* titanium tantalum carbide (Ti$_3$Ta$_2$C$_4$) (space group C2/m): the bands' velocities (r2SCAN, with PBEsol's spin-orbit correction) r²SCAN intraband plasma frequency with spin-orbit coupling correction, if any 2.89 eV
* hafnium titanium phosphide (HfTi$_2$P) (space group Cmcm): the bands' velocities (r2SCAN, with PBEsol's spin-orbit correction) r²SCAN intraband plasma frequency with spin-orbit coupling correction, if any 2.76 eV